First-principles data

According to r2SCAN+rVV10, Ca₂Zr₂BiSb (space group P4mm) has an ε_2 at 3 eV excluding the intraband (Drude) term of 15 and an ε_2 at 5 eV excluding the intraband (Drude) term of 8.4.
At the r2SCAN meta-GGA level, HfRh₅Zn₄ (space group P4/mmm) shows an ε_2 at 3 eV excluding the intraband (Drude) term of 13 and an ε_2 at 5 eV excluding the intraband (Drude) term of 8.2.
At the r2SCAN meta-GGA level, CuAl (space group P2₁3) shows an ε_2 at 0.5 eV excluding the intraband (Drude) term of 58, an ε_2 at 0.75 eV excluding the intraband (Drude) term of 39, an ε_2 at 1 eV excluding the intraband (Drude) term of 49, an ε_2 at 1.25 eV excluding the intraband (Drude) term of 82, an ε_2 at 1.5 eV excluding the intraband (Drude) term of 67 and an ε_2 at 2 eV excluding the intraband (Drude) term of 49.
According to r2SCAN meta-GGA, ScCu₄P₂ (space group R3̄m) has an ε_2 at 3 eV excluding the intraband (Drude) term of 15 and an ε_2 at 5 eV excluding the intraband (Drude) term of 8.4.
According to r2SCAN+rVV10, RhAuBi6 (space group R-3) has an ε_2 at 3 eV excluding the intraband (Drude) term of 14 and an ε_2 at 5 eV excluding the intraband (Drude) term of 5.0.
At the r2SCAN meta-GGA level, CaLaAu₄ (space group I4̄m2) shows an ε_2 at 3 eV excluding the intraband (Drude) term of 5.8 and an ε_2 at 5 eV excluding the intraband (Drude) term of 7.2.
According to r2SCAN meta-GGA, Mg2PtAg (space group Fm-3m) has an ε_2 at 3 eV excluding the intraband (Drude) term of 6.6 and an ε_2 at 5 eV excluding the intraband (Drude) term of 2.4.
According to r2SCAN meta-GGA, Mg₅PdAu₂ (space group Pbam) has an ε_2 at 3 eV excluding the intraband (Drude) term of 5.6 and an ε_2 at 5 eV excluding the intraband (Drude) term of 2.9.